{"compound": "Li3NpSb2Se6", "space_group": "C2/m", "method": "r2SCAN", "net magnetic moment μ [μ_B/atom]": 0.00}